DFT results

Task: estimate the BLYP result for W2MoN3 (Amm2).
Answer: unit-cell volume (Z = 2) 129.1 Å³

Q: What does r2SCAN give for WPdPt (Imm2)?
A: The unit-cell volume is 89.94 Å³, the number of atoms in the cell is 6 and the volume per atom is 14.99 Å³.

Task: estimate the PBE result for YGaAl2N4 (P-42m).
Answer: unit-cell volume 102.4 Å³ and number of atoms in the cell 8

Q: What does HSE06+D3(BJ) give for PdNb2S4Se2 (C2/m)?
A: The unit-cell volume is 336.5 Å³ and the number of atoms in the cell is 18.

Task: estimate the rigid-ion Morse (force field) result for SnGeO4 (P21212).
Answer: unit-cell volume 126.6 Å³, number of formula units Z 2 and volume per atom 10.55 Å³

Q: What does r2SCAN give for Ga2SiO4F2 (Pnma)?
A: The unit-cell volume (36 atoms) is 370.8 Å³ and the volume per atom is 10.30 Å³.

Task: estimate the r2SCAN+rVV10 result for Cu3PTe4 (I-42m).
Answer: unit-cell volume (Z = 2) 403.4 Å³ and volume per atom 25.21 Å³

Q: What does r2SCAN+SOC give for Hf2PdH2 (I4/mmm)?
A: The unit-cell volume (Z = 2) is 124.6 Å³.

Task: estimate the Stillinger-Weber (force field) result for Cd2STe (Cm).
Answer: unit-cell volume 931.9 Å³ and number of formula units Z 8

Task: estimate the PBEsol result for CuPAs2 (I-42d) (remark: doubtful: it relaxed to a cell whose proportions differ from the given one's by over 8%).
Answer: unit-cell volume (Z = 4) 318.9 Å³

Task: estimate the PET-OMat-S+D3(BJ) (machine-learned potential) result for Bi2Se2S (P2/m).
Answer: unit-cell volume 274.6 Å³, number of formula units Z 2 and volume per atom 27.46 Å³

Task: estimate the TM result for Cs2TaOCl5 (I4mm).
Answer: unit-cell volume 513.9 Å³ and number of atoms in the cell 18

Task: estimate the r2SCAN result for Hf5NbN6 (C2/m).
Answer: unit-cell volume 273.3 Å³ and number of formula units Z 2

Q: What does PBEsol give for HfThSi2O8 (I-4m2)?
A: The unit-cell volume is 288.4 Å³ and the number of atoms in the cell is 24.

Q: What does r2SCAN+U give for LiInWF6 (C2/c)?
A: The unit-cell volume (36 atoms) is 592.2 Å³.

Q: What does r2SCAN give for Li3GaGeO5 (Pna21)?
A: The unit-cell volume is 424.0 Å³ and the number of atoms in the cell is 40.

Task: estimate the r2SCAN result for SrGaAlS4 (P4/nbm).
Answer: unit-cell volume (14 atoms) 333.2 Å³

Q: What does optB88-vdW give for SrBi2Nb2O9 (Cmc21)?
A: The unit-cell volume is 781.2 Å³ and the number of formula units Z is 4.

Q: What does r2SCAN+U give for Ba2MnFeO6 (P-3m1)?
A: The unit-cell volume is 258.4 Å³ and the number of atoms in the cell is 20.

Q: What does LDA give for Pb2TiF8 (C2/m)?
A: The unit-cell volume is 325.2 Å³, the number of atoms in the cell is 22 and the volume per atom is 14.78 Å³.

Task: estimate the r2SCAN result for Rh3GaB (P63/mmc).
Answer: unit-cell volume 128.2 Å³ and number of formula units Z 2

Q: What does r2SCAN give for CaHf6TiCo6PtSb7As (R3m)?
A: The unit-cell volume (hexagonal axes, 69 atoms) is 1332 Å³.

Task: estimate the PBE result for berlinite (AlPO4) (P3121).
Answer: unit-cell volume 247.3 Å³ and number of formula units Z 3

Task: estimate the vdW-DF-cx result for CaTiSiO5 (C2/c).
Answer: unit-cell volume 367.0 Å³ and number of atoms in the cell 32